Compound	Symmetry	Method	Remark	Result
film of TmAu(111) [Pm-3m] on SrMg2As2(0001) [P-3m1]	-	r2SCAN+rVV10	this method failed a lab check: work of separation	W_sep 1.41 J m⁻²
rhombohedral CuRh2Sn4	R-3m, No. 166	r2SCAN meta-GGA	-	density of electronic states at εF 0.38 per eV per atom